Simulation summary

compound, space group, method, result
SrPb3Se4, Cmmm, HSE06, cell volume 477.4 Å³; number of formula units Z 2
Ni2Ta3Si, "Fd-3m, no. 227", r2SCAN+rVV10, cell volume 1362 Å³; number of atoms in the cell 96
Sc4YN5, "Immm, no. 71", PET-OMAD-S (machine-learned potential), cell volume (Z = 2) 235.8 Å³
SbAlO3, "R3m, no. 160", PBEsol, cell volume (hexagonal axes) 168.3 Å³; number of formula units Z 3